Task: estimate the r²SCAN result for GaMnRh [No. 156].
Answer: total magnetic moment 4.1 μB per formula unit

Task: estimate the PBEsol+SOC result for Ta2VO6 [P42/mnm] (remark: not the ground state).
Answer: total magnetic moment 2.99 μB per formula unit

Task: estimate the r²SCAN result for BePdPt [No. 63].
Answer: total magnetic moment 0.00 μB per formula unit

Q: What does mBEEF give for MgMnO6Te [No. 149] (remark: not the ground state)?
A: The total magnetic moment is 3.00 μB per formula unit.

Q: What does r2SCAN+rVV10 give for In2AlP3 [I-4m2]?
A: The total magnetic moment is 0.00 μB per formula unit.

Task: estimate the RPBE result for cubic perovskite TlMnCl3 [Pm-3m] (remark: in its own antiferromagnetic order).
Answer: total magnetic moment 0.00 μB per formula unit

Q: What does r2SCAN+SOC give for FGdSe [No. 129] (remark: other calculations of this phase find no net moment)?
A: The total magnetic moment is 6.98 μB per formula unit.

Task: estimate the LDA result for Ga2MnSi [No. 225] (remark: not the ground state).
Answer: total magnetic moment 3.10 μB per formula unit

Task: estimate the MS2 result for CoMnNiPt [No. 47] (remark: another spin order may be lower).
Answer: total magnetic moment 6.24 μB per formula unit

Task: estimate the r²SCAN result for GdHfO2N [Pnma].
Answer: total magnetic moment 0.00 μB per formula unit

Q: What does r2SCAN+U give for Cu2CoO4 [Fd-3m]?
A: The total magnetic moment is 1.00 μB per formula unit.

Q: What does r2SCAN+U give for MnO5V4 [No. 194]?
A: The total magnetic moment is 0.00 μB per formula unit.

Q: What does r2SCAN+rVV10 give for As3Be2Mn2Rb [No. 99]?
A: The total magnetic moment is 0.00 μB per formula unit.

Q: What does r2SCAN+D4 give for tetragonal BiOCl [P4/nmm]?
A: The total magnetic moment is 0.00 μB per formula unit.

Task: estimate the r²SCAN result for AlCOSc [No. 166].
Answer: total magnetic moment 0.00 μB per formula unit

Q: What does HSE06 give for LiCoPO4 [Pnma] (remark: other calculations of this phase find no net moment)?
A: The total magnetic moment is 3.00 μB per formula unit.

Q: What does r2SCAN+rVV10 give for Bi17GdSSe18Te17 [No. 8] (remark: the magnetic order is undecided)?
A: The total magnetic moment is 7.00 μB per formula unit.

Task: estimate the r²SCAN result for B2Fe2Th [No. 65].
Answer: total magnetic moment 0.00 μB per formula unit

Q: What does LDA give for CoCrPd6 [No. 123] (remark: not the ground state)?
A: The total magnetic moment is 5.87 μB per formula unit.

Q: What does r2SCAN+rVV10 give for TaTe4W [No. 12]?
A: The total magnetic moment is 0.00 μB per formula unit.

Q: What does MS0 give for Cr4AgZnSe8 [F-43m]?
A: The total magnetic moment is 11.36 μB per formula unit.

Q: What does r²SCAN give for TlO [R-3m]?
A: The total magnetic moment is 0.00 μB per formula unit.

Task: estimate the r2SCANh result for F5GaNi [No. 71] (remark: other calculations of this phase find no net moment).
Answer: total magnetic moment 2.00 μB per formula unit

Q: What does r2SCAN+rVV10 give for KLa2RbS4 [No. 62]?
A: The total magnetic moment is 0.00 μB per formula unit.

Q: What does HSE06 give for Fe2NiO6Si [No. 12]?
A: The total magnetic moment is 0.00 μB per formula unit.

Q: What does r²SCAN give for As2Nb2V3 [No. 12]?
A: The total magnetic moment is 0.41 μB per formula unit.

Task: estimate the PBEsol result for BaO6ReSnSr [No. 156] (remark: another spin order may be lower).
Answer: total magnetic moment 1.0 μB per formula unit

Task: estimate the HSE06 result for AgCo2Ni [No. 139] (remark: another spin order may be lower).
Answer: total magnetic moment 4.78 μB per formula unit

Q: What does r2SCAN+U give for CsFeO2 [No. 227]?
A: The total magnetic moment is 0.00 μB per formula unit.

Q: What does r²SCAN give for FeCo4Pd2Pt3 [Pmm2] (remark: another spin order may be lower)?
A: The total magnetic moment is 13.1 μB per formula unit.

Q: What does r2SCAN+rVV10 give for Ba2BiInS5 [No. 36]?
A: The total magnetic moment is 0.00 μB per formula unit.

Q: What does r²SCAN give for ReIrSi2 [P21]?
A: The total magnetic moment is 0.00 μB per formula unit.